First-principles data

reedmergnerite (NaSi₃BO₈) | r2SCANh | unit cell volume (26 atoms): 292.2 Å³ | volume per atom: 11.24 Å³
MgAu₂ZnAl (P3m1) | PET-OMat-S (machine-learned potential) | unit cell volume: 93.22 Å³ | number of atoms in the cell: 5
CaV₂O₆ (C2/m) | PBE+U (remark: it relaxed far from the starting structure) | unit cell volume: 282.2 Å³ | number of atoms in the cell: 18
Li₂O (Pn3̄m) | r2SCAN | unit cell volume: 71.52 Å³ | number of formula units Z: 2
BaZnO2 (P3121) | r2SCAN | unit cell volume: 201.5 Å³ | number of formula units Z: 3 | volume per atom: 16.79 Å³
Gd₂MnAlO₆ (R3̄) | PBE | unit cell volume (hexagonal axes): 334.3 Å³ | number of formula units Z: 3 | volume per atom: 11.14 Å³
Pb₂CoSbO₆ (Fm3̄m) | rSCAN (remark: doubtful: the cells may be in different spin or electronic states, so their differences needn't come from the stated change) | unit cell volume (40 atoms): 495.4 Å³
NiCoMoS4 (R3m) | r2SCAN+rVV10 | unit cell volume (hexagonal axes, Z = 12): 1299 Å³